First-principles data

Be4CsP3 (P4/mmm, no. 123) / r²SCAN / total magnetic moment: 0.00 μB/formula unit
NiCo6Ge4 (P3m1, no. 156) / HSE (remark: another spin order may be lower) / total magnetic moment: 8.22 μB/formula unit
GaCuLa2Si (Imm2, no. 44) / r²SCAN (remark: the magnetic order is undecided) / total magnetic moment: 0.87 μB/formula unit
Re2AlO6 (P42/mnm, no. 136) / r²SCAN / total magnetic moment: 0.00 μB/formula unit
InTa2C (P63/mmc, no. 194) / r²SCAN / total magnetic moment: 0.00 μB/formula unit
Nb2Ti3Ge3 (P63/mcm, no. 193) / r²SCAN+rVV10 / total magnetic moment: 0.00 μB/formula unit
CaBa8 (I4/mmm, no. 139) / r²SCAN / total magnetic moment: 0.16 μB/formula unit
CaN6 (Fddd, no. 70) / HSE / total magnetic moment: 0.00 μB/formula unit
Au6RhTi2 (C2/m, no. 12) / r²SCAN / total magnetic moment: 0.12 μB/formula unit
YMn3In9 (C2/m) / GGA-PBEsol (remark: another spin order may be lower) / total magnetic moment: 8.41 μB/formula unit
SnCo2Zr2 (Cmmm, no. 65) / r²SCAN / total magnetic moment: 0.00 μB/formula unit
InIrZr2 (P4/mmm, no. 123) / r²SCAN / total magnetic moment: 0.00 μB/formula unit
Ta4Ti6Hg4O25 (P2/c, no. 13) / r²SCAN+U / total magnetic moment: 0.00 μB/formula unit
ZrCoSc2O6 (Fm-3m, no. 225) / GGA-PBE / total magnetic moment: 0.48 μB/formula unit
Ti8Bi9 (P4/nmm) / r²SCAN / total magnetic moment: 0.00 μB/formula unit
FeSbO4 (P2/c) / HSE / total magnetic moment: 0.00 μB/formula unit